Calculated properties

Within r2SCAN0, Ba24HgZr5O36 [P-3] is found to have a volume of the unit cell of 1199 Å³ and a number of atoms in the cell of 66.
Within HSE06, Cd5S3Se2 [R-3m] is found to have a volume of the unit cell (hexagonal axes) of 640.0 Å³, a number of formula units Z of 3 and a volume per atom of 21.33 Å³.
Within PET-OMAD-S (machine-learned potential), rhombohedral Mo4Nb2W [R3m, No. 160] is found to have a volume of the unit cell (hexagonal axes, Z = 3) of 345.2 Å³.
RhPt2Al2 [P-3m1] was studied in PBEsol, where its volume of the unit cell equals 74.56 Å³ and its number of formula units Z equals 1.